DFT results

At the r2SCAN+rVV10 level, KPtGa4Ge2 (R-3m) shows a magnetic moment of 0.00 μB/formula unit.